Simulation summary

When tetragonal BaRuIrAs2 in I-4m2, tetragonal is calculated with r2SCAN, the resistivity times mean free path, ρλ (along c) is 35.53 10⁻¹⁶ Ω m².

When In in R-3m is calculated with vdW-DF-C09, the resistivity times mean free path, ρλ (along c) is 7.343 10⁻¹⁶ Ω m² and the energy relative to the I4/mmm structure is 9.81 meV/atom.

When tetragonal Ru2W2CN in I-4m2, tetragonal is calculated with PBEsol, the resistivity times mean free path, ρλ (along c) is 13.47 10⁻¹⁶ Ω m².

We ran PBEsol on tetragonal Au2In3Sb in P-4m2, tetragonal and found that its resistivity times mean free path, ρλ (along c) is 16.03 10⁻¹⁶ Ω m².

We ran r2SCAN on tetragonal HfTi2Zn in P4/mmm, tetragonal and found that its resistivity times mean free path, ρλ (along c) is 15.03 10⁻¹⁶ Ω m².

We ran r2SCAN on tetragonal Hf4GaSi in I422, tetragonal and found that its resistivity times mean free path, ρλ (along c) is 8.964 10⁻¹⁶ Ω m².

When HfPd2P2 in P-3m1 is calculated with r2SCAN, the resistivity times mean free path, ρλ (along c) is 8.393 10⁻¹⁶ Ω m².

When tetragonal MgSc2Pd3 in P4/mmm, tetragonal is calculated with r2SCAN, the resistivity times mean free path, ρλ (along c) is 7.892 10⁻¹⁶ Ω m².

We ran r2SCAN on tetragonal ScTiO in P4/nmm, tetragonal and found that its resistivity times mean free path, ρλ (along c) is 12.74 10⁻¹⁶ Ω m².

We ran r2SCAN on trigonal MgLuNi2P2 in P-3m1, trigonal and found that its resistivity times mean free path, ρλ (along c) is 92.99 10⁻¹⁶ Ω m².

We ran r2SCAN on tetragonal Ti3Nb2Au in P4/mmm, tetragonal and found that its resistivity times mean free path, ρλ (along c) is 15.42 10⁻¹⁶ Ω m².